1. SrZn2N2 (space group P-3m1, #164): r2SCAN meta-GGA formation energy relative to the convex hull 0.0 meV per atom, E_coh 3.29 eV atom⁻¹, crystal density 6.10 g/cm^3
2. CsRbYb2Bi2 (space group P4mm, #99): r²SCAN+rVV10 electron density-of-states effective mass 0.54 m_e, N_c at room temperature 9.9e+18 cm^-3, spacing of the two lowest CBs 0.24 eV, energy separation ΔE to the next valence band 0.00 eV
3. BaNi (space group P63/mmc, #194): r²SCAN+rVV10 reflectance at 450 nm 44 %, reflectance at 550 nm 46 %, reflectance at 633 nm 43 %, reflectance at 650 nm 42 %
4. Mg4P2O (space group I4/mmm, #139): r²SCAN shifted to the HSE06 gap refractive index in the long-wavelength limit 2.68, clamped-ion dielectric permittivity ε(∞) 7.18, refractive index at 589 nm 2.89, birefringence Δn at long wavelengths 0.001, birefringence (λ = 589 nm) 0.006, E_onset (direct absorption, α = 1/μm) 3.14 eV
5. HfPtAg (space group I4mm, #107): HSE06 hybrid DFT N(E) within ~0.2 eV of E_F 0.257 states/eV per atom, mean Fermi velocity ⟨v_F⟩ 7.181 10⁵ m/s, Voigt–Reuss–Hill shear modulus 68.02 GPa, Young's modulus (Voigt–Reuss–Hill average) 178.4 GPa, second-order elastic constant C11 221.8 GPa, second-order elastic constant C12 163.6 GPa
6. WB4 (space group P63/mmc, #194): PET-OMAD-S (machine-learned potential) average volume per atom 8 Å³/atom
7. amorphous Si80Al20 oxide: r²SCAN with HSE06's shift (remark: a learned potential made the glass) computed E_g (Tauc) 7.054 eV, refractive index at 633 nm 1.480
8. Sc2InC (space group R-3m, #166): HISS (remark: without LO-TO splitting) top zone-centre optical mode 541 cm⁻¹